First-principles data

cubic AlSb was studied in r2SCAN+rVV10, where its bulk modulus B equals 57 GPa. In experiments on AlSb (F-43m), the bulk modulus is 58 GPa (zincblende).
Within DFT (r2SCAN), the (010) face of orthorhombic Mg2TaN3 (magnesium tantalum nitride) (No. 36) (Mg2TaN3-terminated, with Mg2TaN3 beneath, from the bulk band edges) is found to have a surface ionization potential of 4.58 eV.
Within DFT (r2SCAN), monoclinic Zr2Pd4Cu3 intermetallic (No. 12) is found to have a smallest copper–copper separation d_min of 2.56 Å, a first-neighbor distance r(Pd–Cu) of 2.67 Å and a first-neighbor distance r(Zr–Cu) of 2.74 Å.
rhombohedral Ba8Bi10O27 (barium bismuth oxide) (No. 148) was studied in DFT (r2SCAN), where its shear modulus μ equals 45.5 GPa, its Young's modulus (Y) equals 119 GPa, its Poisson's ratio ν equals 0.31, its theoretical density equals 8.02 g/cc and its B equals 102 GPa.
tetragonal Y5AlS4 (yttrium aluminum sulfide) (No. 87) was studied in DFT (r2SCAN), where its n(Y 4d) per atom summed over filled states equals 2.1, its n(Al 3p) per atom summed over filled states equals 2.5, its aluminum 3p band centre (filled states only, Fermi level at zero) equals -1.29 eV, its n(S 3p) per atom summed over filled states equals 4.7 and its sulfur 3p band centre (filled states only, Fermi level at zero) equals -5.16 eV.
Within rSCAN, tetragonal Hf2IrGe2 (hafnium iridium germanide) (No. 127) is found to have an average DOS within approximately ±0.2 eV of the Fermi level of 0.419 states/eV per atom.
Within HSE03, cubic In6Al2O (indium aluminum oxide) (No. 225) is found to have a V/N of 23.0 A^3/atom.
Within DFT (r2SCAN), orthorhombic Pd3Ag intermetallic (No. 44) is found to have a spectral reflectance R(λ) at 450 nm of 57 %, a spectral reflectance R(λ) at 550 nm of 60 %, a spectral reflectance R(λ) at 633 nm of 63 % and a spectral reflectance R(λ) at 650 nm of 64 %.
tetragonal Ba4HgIn intermetallic (No. 123) was studied in DFT (r2SCAN), where its formation energy equals -0.43 eV/atom.
Within PBEsol with spin–orbit coupling, tetragonal HfNiCuSi2 (hafnium nickel copper silicide) (No. 119) is found to have a superconducting Tc for a Coulomb pseudopotential of 0.10 of 0.00 K and a superconducting Tc for a Coulomb pseudopotential of 0.16 of 0.00 K.
Within HSE06 with spin–orbit coupling, cubic ordered Cd0.75Zn0.25O (No. 215) is found to have an intrinsic thermopower at 900 K with a scattering rate proportional to the density of states of -625 uV/K.
Within hybrid DFT (HSE06), the (110) face of tetragonal Y5ScAl4 intermetallic (No. 123) (10.1 Å thick film) is found to have a calculated Eg of 0.00 eV.
Within r2SCAN+rVV10 with HSE06 band edges, Fm-3m NaBr(100) on C2/m Ga2O3(100) is found to have a valence band discontinuity ΔEv (positive if higher in the film) of 0.882 eV and a conduction band discontinuity ΔEc (positive if higher in the film) of 2.05 eV.
tetragonal Nb5Cd2 intermetallic (No. 139) was studied in r2SCAN-L, where its average DOS within approximately ±0.2 eV of the Fermi level equals 0.866 states/eV per atom.
Within r2SCAN+rVV10, monoclinic K2Sc2ZrTe6 (potassium scandium zirconium telluride) (No. 12) is found to have a ΔE_hull of 10 meV per atom, a cohesive energy Ec of 4.20 eV/atom, a theoretical density of 4.55 g/cc and a formation energy E_f calculated with spin–orbit coupling (SOC) of -1.350 eV/atom.
A neutral S vacancy in Mo2Se3S (P3m1) (S-rich) was studied in r2SCAN+rVV10, where its unrelaxed formation energy E_f equals 3.55 eV and its change in total magnetic moment equals 0.0 μB.
triclinic Rb2AgAsS4(10-1) (No. 2) (Ag-terminated, with Rb2S2 beneath) was studied in r2SCAN+rVV10, where its displacement of surface silver atoms away from the middle of the slab equals -0.89 Å.
CaIrIn (Pnma) was studied in DFT (r2SCAN), where its main component Vzz of the EFG tensor at Ca equals 1.53 ×10²¹ V/m², its electric field gradient asymmetry η at the calcium nucleus equals 0.35, its absolute value of the nuclear quadrupole coupling constant of calcium equals 1.51 MHz, its highest ν_NQR(Ca) equals 0.319 MHz, its main component Vzz of the EFG tensor at In equals -6.53 ×10²¹ V/m² and its electric field gradient asymmetry η at the indium nucleus equals 0.47.
Within HSE12, BaMgGe (P4/nmm) is found to have an average DOS within approximately ±0.4 eV of the Fermi level of 0.067 states/eV per atom.
Rh2Sn3Si (Fmm2) was studied in DFT (PBEsol), where its minimum optical phonon frequency ω_min at the Γ point (imaginary modes negative) equals 42.63 cm^-1.
Co4Ga (P-1) was studied in DFT (r2SCAN) (remark: metallic, and in good metals electrons carry most of the heat), where its B/G ratio equals 2.75, its P-wave velocity VP equals 5.52 km s⁻¹, its transverse speed of sound equals 2.73 km s⁻¹, its Debye sound velocity vD equals 3.07 km s⁻¹, its θD equals 406 K and its minimal lattice thermal conductivity (k_min) equals 1.2 W/m-K.
orthorhombic MnSiON (No. 29) was studied in DFT (r2SCAN), where its average Mn Bader charge equals 1.43 e, its average Si Bader charge equals 2.14 e, its average O Bader charge equals -1.67 e and its average N Bader charge equals -1.90 e.
Cd3ZnS4 (P-43m) was studied in DFT (PBEsol), where its V/N equals 23.3 A^3/atom.
Within DFT (r2SCAN), tetragonal Zr12PdZn3 intermetallic (No. 123) is found to have a Zr 4d PDOS at EF (states/eV/Zr atom) of 1.05, a Pd 4d PDOS at EF (states/eV/Pd atom) of 0.33 and a Zn 3d PDOS at EF (states/eV/Zn atom) of 0.018.
Within DFT (LDA), the (11-20) face of trigonal ZrNiAuAl intermetallic (No. 164) (10.6 Å thick film) is found to have a vacuum work function of 4.32 eV.
Interstitial Mg in monoclinic Mg2HgSe3 (magnesium mercury selenide) (No. 9) (at the allowed chemical potentials that minimize its formation energy) was studied in r2SCAN+rVV10 with HSE06 band edges (remark: further charges may be stable), where its ΔEf(q = +2) with the Fermi energy at the VBM equals -1.11 eV.
KClF6 (R-3m) (-0.8% biaxial strain in the (11-20) plane) was studied in HSE06+BSE, where its ground-state direct-exciton binding energy equals 2.733 eV and its lowest optically allowed excitonic transition energy equals 2.547 eV.
trigonal PbGd2I2 (lead gadolinium iodide) (No. 164) was studied in r2SCAN+rVV10, where its average Pb Bader charge equals -1.85 e, its average Gd Bader charge equals 1.63 e and its average I Bader charge equals -0.71 e.
Within DFT (PBEsol), monoclinic AuAlSe2O8 (No. 12) is found to have an εs of 6.1.
Within hybrid DFT (HSE06), a complex of Cd substituting for Ga and Mn substituting for Ga in hexagonal GaN is found to have a μ_spin(q = +1) of 2 μB, a μ_spin(q = 0) of 3 μB, a μ_spin(q = -1) of 4 μB and a μ_spin(q = -2) of 5 μB.
CdZn3SeTe2S (Pm) was studied in DFT (PBEsol), where its formation energy equals -0.51 eV/atom.
Within DFT (r2SCAN), monoclinic Ca3PdCu intermetallic (No. 11) (remark: metallic, and in good metals electrons carry most of the heat) is found to have a B/G ratio of 2.58, a P-wave velocity VP of 3.91 km s⁻¹, a transverse speed of sound of 1.98 km s⁻¹, a Debye sound velocity vD of 2.22 km s⁻¹, a θD of 223 K and a minimal lattice thermal conductivity (k_min) of 0.50 W/m-K.